First-principles data

Crystal & Space group & Functional & Result \\
\hline
MgGaTlSe₂Te₂ & C2 & GGA-PBEsol & volume of the unit cell (Z = 2) 417.5 Å³ \\
In₄Al₂P₃Sb₃ & R3 & r²SCAN & volume of the unit cell (hexagonal axes, Z = 3) 1015 Å³ \\
Mg₆GaSn & P4/mmm & optB88-vdW & volume of the unit cell (Z = 1) 171.4 Å³ \\
InGaPSb & Pm & PET-OMAD-S (machine-learned potential) & volume of the unit cell 214.8 Å³; number of formula units Z 2 \\